First-principles data

AuZn3 in P6_3/mmc, (0001) slab
functional: r2SCAN
specific surface energy: 0.81 J/m2

cubic perovskite KMnF3 in Pm-3m, (210) surface, ending in half a plane of KF over MnF2
functional: r2SCAN+U
specific surface energy: 0.63 J/m2

ZrTi3Cr2Mn3Fe3 in P3m1, (01-12) slab
functional: r2SCAN
specific surface energy: 2.41 J/m2

La2RhGe3 in P6/mmm, (11-21) surface
functional: r2SCAN
specific surface energy: 1.11 J/m2